{"compound": "intermetallic Ca3ScPt4", "space_group": "P4/mmm", "method": "r²SCAN", "principal EFG component V_zz at the Sc site [×10²¹ V/m²]": 0.99, "EFG asymmetry (Sc)": 0.00, "Sc quadrupolar coupling constant C_Q (absolute value) [MHz]": 5.28, "highest NQR transition frequency for Sc [MHz]": 1.13}
{"compound": "Tl2Sn2S3 (thallium tin sulfide)", "space_group": "C2/c", "method": "r2SCAN+rVV10", "principal EFG component V_zz at the Tl site [×10²¹ V/m²]": -9.67, "EFG asymmetry (Tl)": 0.81, "principal EFG component V_zz at the Sn site [×10²¹ V/m²]": -18.8, "EFG asymmetry (Sn)": 0.63}
{"compound": "V6CN3", "space_group": "R3", "method": "r²SCAN", "principal EFG component V_zz at the C site [×10²¹ V/m²]": 0.20, "EFG asymmetry (C)": 0.00}
{"compound": "intermetallic La8IrZn2", "space_group": "C2/m", "method": "r²SCAN", "principal EFG component V_zz at the Zn site [×10²¹ V/m²]": -2.85, "EFG asymmetry (Zn)": 0.26, "Zn quadrupolar coupling constant C_Q (absolute value) [MHz]": 8.40, "highest NQR transition frequency for Zn [MHz]": 2.49}
{"compound": "O9PbRb2Si3", "space_group": "P63/m", "method": "r²SCAN", "principal EFG component V_zz at the Si site [×10²¹ V/m²]": 3.27, "EFG asymmetry (Si)": 0.81}
{"compound": "ScZr2InB (scandium zirconium indium boride)", "space_group": "P4/mmm", "method": "r²SCAN", "principal EFG component V_zz at the Sc site [×10²¹ V/m²]": -10.0, "EFG asymmetry (Sc)": 0.00, "Sc quadrupolar coupling constant C_Q (absolute value) [MHz]": 53.2, "highest NQR transition frequency for Sc [MHz]": 11.4, "principal EFG component V_zz at the Zr site [×10²¹ V/m²]": -25.8, "EFG asymmetry (Zr)": 0.13}
{"compound": "Cl2GeI2Rb2", "space_group": "I4/mmm", "method": "r2SCAN+rVV10", "principal EFG component V_zz at the Cl site [×10²¹ V/m²]": 12.9, "EFG asymmetry (Cl)": 0.17, "Cl quadrupolar coupling constant C_Q (absolute value) [MHz]": 25.5, "highest NQR transition frequency for Cl [MHz]": 12.8}
{"compound": "intermetallic Ca2Rh2Bi", "space_group": "C2/c", "method": "r²SCAN", "principal EFG component V_zz at the Ca site [×10²¹ V/m²]": 2.55, "EFG asymmetry (Ca)": 0.92, "Ca quadrupolar coupling constant C_Q (absolute value) [MHz]": 2.51, "highest NQR transition frequency for Ca [MHz]": 0.490, "principal EFG component V_zz at the Rh site [×10²¹ V/m²]": -5.62, "EFG asymmetry (Rh)": 0.46}
{"compound": "U3Cu4Ge4", "space_group": "Immm", "method": "r²SCAN", "principal EFG component V_zz at the Cu site [×10²¹ V/m²]": -2.19, "EFG asymmetry (Cu)": 0.51, "Cu quadrupolar coupling constant C_Q (absolute value) [MHz]": 11.7, "highest NQR transition frequency for Cu [MHz]": 6.08}
{"compound": "Al3Cu2HfNiY2", "space_group": "Amm2", "method": "r²SCAN", "principal EFG component V_zz at the Ni site [×10²¹ V/m²]": -2.18, "EFG asymmetry (Ni)": 0.44, "Ni quadrupolar coupling constant C_Q (absolute value) [MHz]": 8.52, "highest NQR transition frequency for Ni [MHz]": 4.40, "principal EFG component V_zz at the Cu site [×10²¹ V/m²]": 1.95, "EFG asymmetry (Cu)": 0.09}
{"compound": "intermetallic LaCo2Cu", "space_group": "Pmmn", "method": "r²SCAN", "principal EFG component V_zz at the La site [×10²¹ V/m²]": -11.6, "EFG asymmetry (La)": 0.34, "La quadrupolar coupling constant C_Q (absolute value) [MHz]": 57.9, "highest NQR transition frequency for La [MHz]": 12.3, "principal EFG component V_zz at the Co site [×10²¹ V/m²]": 6.04, "EFG asymmetry (Co)": 0.21}
{"compound": "CuRhTe4 (copper rhodium telluride)", "space_group": "P2/m", "method": "r2SCAN+rVV10", "principal EFG component V_zz at the Cu site [×10²¹ V/m²]": 1.28, "EFG asymmetry (Cu)": 0.63, "Cu quadrupolar coupling constant C_Q (absolute value) [MHz]": 6.81, "highest NQR transition frequency for Cu [MHz]": 3.62, "principal EFG component V_zz at the Rh site [×10²¹ V/m²]": 3.16, "EFG asymmetry (Rh)": 0.43}
{"compound": "Ni6PtSb", "space_group": "P-6m2", "method": "r²SCAN", "principal EFG component V_zz at the Sb site [×10²¹ V/m²]": 2.68, "EFG asymmetry (Sb)": 0.00, "Sb quadrupolar coupling constant C_Q (absolute value) [MHz]": 35.2, "highest NQR transition frequency for Sb [MHz]": 10.6}
{"compound": "Tl3La3HfSe8 (thallium lanthanum hafnium selenide)", "space_group": "R-3m", "method": "r2SCAN+rVV10", "principal EFG component V_zz at the Hf site [×10²¹ V/m²]": -0.92, "EFG asymmetry (Hf)": 0.00, "Hf quadrupolar coupling constant C_Q (absolute value) [MHz]": 75.1, "highest NQR transition frequency for Hf [MHz]": 16.1}
{"compound": "intermetallic Ti2Co2Pd", "space_group": "P4/mbm", "method": "r²SCAN", "principal EFG component V_zz at the Ti site [×10²¹ V/m²]": 2.75, "EFG asymmetry (Ti)": 0.16, "Ti quadrupolar coupling constant C_Q (absolute value) [MHz]": 16.4, "highest NQR transition frequency for Ti [MHz]": 3.51, "principal EFG component V_zz at the Co site [×10²¹ V/m²]": 1.82, "EFG asymmetry (Co)": 0.27}
{"compound": "Ti2AuSi2", "space_group": "P4/mbm", "method": "r²SCAN", "principal EFG component V_zz at the Ti site [×10²¹ V/m²]": 2.75, "EFG asymmetry (Ti)": 0.38, "Ti quadrupolar coupling constant C_Q (absolute value) [MHz]": 16.4, "highest NQR transition frequency for Ti [MHz]": 3.47, "principal EFG component V_zz at the Si site [×10²¹ V/m²]": -2.74}
{"compound": "Y3CoIn3Si2 (yttrium cobalt indium silicide)", "space_group": "P-62m", "method": "r²SCAN", "principal EFG component V_zz at the In site [×10²¹ V/m²]": -12.6, "EFG asymmetry (In)": 0.12, "In quadrupolar coupling constant C_Q (absolute value) [MHz]": 235, "highest NQR transition frequency for In [MHz]": 39.2, "principal EFG component V_zz at the Si site [×10²¹ V/m²]": -3.47, "EFG asymmetry (Si)": 0.00}
{"compound": "C10H5IO3", "space_group": "P-1", "method": "r2SCAN+rVV10", "principal EFG component V_zz at the I site [×10²¹ V/m²]": 113, "EFG asymmetry (I)": 0.09, "I quadrupolar coupling constant C_Q (absolute value) [MHz]": 1878, "highest NQR transition frequency for I [MHz]": 562}
{"compound": "AsS3Si2Y6", "space_group": "C2/m", "method": "r²SCAN", "principal EFG component V_zz at the Si site [×10²¹ V/m²]": -0.13, "EFG asymmetry (Si)": 0.83, "principal EFG component V_zz at the As site [×10²¹ V/m²]": 1.89, "EFG asymmetry (As)": 0.26, "As quadrupolar coupling constant C_Q (absolute value) [MHz]": 14.2, "highest NQR transition frequency for As [MHz]": 7.17}
{"compound": "KPdPaTe3 (potassium palladium protactinium telluride)", "space_group": "Cmcm", "method": "r2SCAN+rVV10", "principal EFG component V_zz at the K site [×10²¹ V/m²]": -0.26, "EFG asymmetry (K)": 0.81, "K quadrupolar coupling constant C_Q (absolute value) [MHz]": 0.377, "highest NQR transition frequency for K [MHz]": 0.208}
{"compound": "NiThI (nickel thorium iodide)", "space_group": "C2/m", "method": "r2SCAN+rVV10", "principal EFG component V_zz at the Ni site [×10²¹ V/m²]": 9.07, "EFG asymmetry (Ni)": 0.25, "Ni quadrupolar coupling constant C_Q (absolute value) [MHz]": 35.5, "highest NQR transition frequency for Ni [MHz]": 18.0, "principal EFG component V_zz at the Th site [×10²¹ V/m²]": -16.1, "EFG asymmetry (Th)": 0.68}
{"compound": "BaInF5 (barium indium fluoride)", "space_group": "Immm", "method": "r²SCAN", "principal EFG component V_zz at the Ba site [×10²¹ V/m²]": 13.2, "EFG asymmetry (Ba)": 0.02, "Ba quadrupolar coupling constant C_Q (absolute value) [MHz]": 75.1, "highest NQR transition frequency for Ba [MHz]": 37.5, "principal EFG component V_zz at the In site [×10²¹ V/m²]": -9.47, "EFG asymmetry (In)": 0.91}
{"compound": "Sc2SnAs", "space_group": "Cmcm", "method": "r²SCAN", "principal EFG component V_zz at the Sn site [×10²¹ V/m²]": -14.7, "EFG asymmetry (Sn)": 0.97, "principal EFG component V_zz at the As site [×10²¹ V/m²]": -7.16, "EFG asymmetry (As)": 0.00, "As quadrupolar coupling constant C_Q (absolute value) [MHz]": 53.8, "highest NQR transition frequency for As [MHz]": 26.9}
{"compound": "ordered Hf1.5Ti0.5N", "space_group": "Amm2", "method": "r²SCAN", "principal EFG component V_zz at the Ti site [×10²¹ V/m²]": 4.73, "EFG asymmetry (Ti)": 0.69, "Ti quadrupolar coupling constant C_Q (absolute value) [MHz]": 28.3, "highest NQR transition frequency for Ti [MHz]": 5.76}